DFT results

According to r2SCAN+rVV10, amorphous (SnO$_{2}$)$_{0.74}$(Ga$_{2}$O$_{3}$)$_{0.105}$(ZnO)$_{0.155}$ (remark: a learned potential made the glass) has a lattice vibrational entropy at 300 K of 2.38 k_B per atom and an E$_{ZPE}$ of 68.2 meV per atom.
At the r2SCAN+rVV10 level, amorphous Zr65Ti22Ta13 oxide (remark: a learned potential made the glass) shows a lattice vibrational entropy at 300 K of 2.21 k_B per atom and an E$_{ZPE}$ of 70.4 meV per atom.
At the r2SCAN+rVV10 level, amorphous Ge$_{8}$Sb$_{22}$S$_{70}$ (remark: a learned potential made the glass) shows a lattice vibrational entropy at 300 K of 4.16 k_B per atom and an E$_{ZPE}$ of 37.2 meV per atom.
At the r2SCAN+rVV10 level, amorphous (Ta$_{2}$O$_{5}$)$_{0.342}$(TeO$_{2}$)$_{0.658}$ (remark: a learned potential made the glass) shows a lattice vibrational entropy at 300 K of 2.65 k_B per atom and an E$_{ZPE}$ of 67.2 meV per atom.
According to r2SCAN+rVV10, amorphous Si80Ca20 oxynitride with 52% N (remark: a learned potential made the glass) has a lattice vibrational entropy at 300 K of 1.58 k_B per atom and an E$_{ZPE}$ of 101 meV per atom.
At the r2SCAN+rVV10 level, amorphous Si50B45K5 oxide (remark: a learned potential made the glass; the cells have voids) shows a lattice vibrational entropy at 300 K of 1.76 k_B per atom and an E$_{ZPE}$ of 114 meV per atom.
According to r2SCAN+rVV10, amorphous (Al$_{2}$O$_{3}$)$_{0.64}$(P$_{2}$O$_{5}$)$_{0.25}$(B$_{2}$O$_{3}$)$_{0.11}$ (remark: a learned potential made the glass) has a lattice vibrational entropy at 300 K of 1.62 k_B per atom and an E$_{ZPE}$ of 101 meV per atom.
According to r2SCAN+rVV10, glassy In$_{32.5}$Al$_{5.3}$Zn$_{2.8}$O$_{59.4}$ (remark: a learned potential made the glass) has a lattice vibrational entropy at 300 K of 2.57 k_B per atom and an E$_{ZPE}$ of 63.5 meV per atom.
At the r2SCAN+rVV10 level, amorphous Si$_{0.87}$Zr$_{0.13}$O$_{0.669}$N$_{0.887}$ (remark: a learned potential made the glass) shows a lattice vibrational entropy at 300 K of 1.46 k_B per atom and an E$_{ZPE}$ of 104 meV per atom.
According to r2SCAN+rVV10, amorphous Al$_{40}$O$_{60}$ (at.%) (remark: a learned potential made the glass) has a lattice vibrational entropy at 300 K of 1.56 k_B per atom and an E$_{ZPE}$ of 91.5 meV per atom.
At the r2SCAN+rVV10 level, amorphous Hf91Te9 oxide (remark: a learned potential made the glass) shows a lattice vibrational entropy at 300 K of 2.48 k_B per atom and an E$_{ZPE}$ of 67.1 meV per atom.
According to r2SCAN+rVV10, amorphous Si$_{42}$C$_{42}$N$_{16}$ (at.%, mass density 2.716 g cm⁻³) (remark: a learned potential made the glass) has a lattice vibrational entropy at 300 K of 1.23 k_B per atom and an E$_{ZPE}$ of 107 meV per atom.
According to r2SCAN+rVV10, amorphous Ge$_{26}$Sb$_{35}$Se$_{39}$ (remark: a learned potential made the glass) has a lattice vibrational entropy at 300 K of 5.14 k_B per atom and an E$_{ZPE}$ of 23.9 meV per atom.
According to DFT (r2SCAN), W$_{76}$Ni$_{24}$ glass (remark: a learned potential made the glass; some cells are partly ordered) has a lattice vibrational entropy at 300 K of 4.38 k_B per atom and an E$_{ZPE}$ of 28.0 meV per atom.
At the r2SCAN+rVV10 level, amorphous Ag$_{13}$Ge$_{16}$Te$_{42}$Se$_{29}$ (remark: a learned potential made the glass) shows a lattice vibrational entropy at 300 K of 5.59 k_B per atom and an E$_{ZPE}$ of 21.0 meV per atom.
According to r2SCAN+rVV10, amorphous (HfO$_{2}$)$_{0.699}$(La$_{2}$O$_{3}$)$_{0.205}$(SrO)$_{0.096}$ (remark: a learned potential made the glass) has a lattice vibrational entropy at 300 K of 2.78 k_B per atom and an E$_{ZPE}$ of 59.7 meV per atom.
At the r2SCAN+rVV10 level, amorphous Si$_{0.81}$Sr$_{0.19}$O$_{0.943}$N$_{0.578}$ (remark: a learned potential made the glass) shows a lattice vibrational entropy at 300 K of 1.74 k_B per atom and an E$_{ZPE}$ of 98.9 meV per atom.
According to r2SCAN+rVV10, amorphous Si$_{0.31}$Al$_{0.23}$Sr$_{0.23}$Zr$_{0.23}$O$_{0.76}$N$_{0.597}$ (remark: a learned potential made the glass) has a lattice vibrational entropy at 300 K of 2.06 k_B per atom and an E$_{ZPE}$ of 83.0 meV per atom.
At the r2SCAN+rVV10 level, amorphous (Al$_{2}$O$_{3}$)$_{0.78}$(La$_{2}$O$_{3}$)$_{0.22}$ (remark: a learned potential made the glass) shows a lattice vibrational entropy at 300 K of 1.96 k_B per atom and an E$_{ZPE}$ of 82.2 meV per atom.
At the r2SCAN+rVV10 level, amorphous Ge32Se25Te24S19 (remark: a learned potential made the glass) shows a lattice vibrational entropy at 300 K of 4.77 k_B per atom and an E$_{ZPE}$ of 29.5 meV per atom.
At the r2SCAN+rVV10 level, amorphous (HfO$_{2}$)$_{0.6}$(SrO)$_{0.33}$(TiO$_{2}$)$_{0.07}$ (remark: a learned potential made the glass) shows a lattice vibrational entropy at 300 K of 2.71 k_B per atom and an E$_{ZPE}$ of 62.0 meV per atom.
At the r2SCAN+rVV10 level, amorphous (ZnO)$_{0.63}$(In$_{2}$O$_{3}$)$_{0.219}$(Ga$_{2}$O$_{3}$)$_{0.151}$ (remark: a learned potential made the glass) shows a lattice vibrational entropy at 300 K of 2.68 k_B per atom and an E$_{ZPE}$ of 61.2 meV per atom.
At the r2SCAN+rVV10 level, amorphous In80Ga20 oxide (remark: a learned potential made the glass) shows a lattice vibrational entropy at 300 K of 2.65 k_B per atom and an E$_{ZPE}$ of 61.8 meV per atom.
According to DFT (r2SCAN), Fe$_{70}$Co$_{18}$B$_{12}$ glass (remark: a learned potential made the glass) has a lattice vibrational entropy at 300 K of 3.19 k_B per atom and an E$_{ZPE}$ of 44.1 meV per atom.